Q: What does optB88-vdW give for W2TaAl3 [Cmmm]?
A: The volume of the conventional unit cell is 190.4 Å³ and the number of atoms in the cell is 12.

Task: estimate the AM05 result for ZrTiO4 [I-4m2].
Answer: volume of the conventional unit cell 154.2 Å³, number of atoms in the cell 12 and volume per atom 12.85 Å³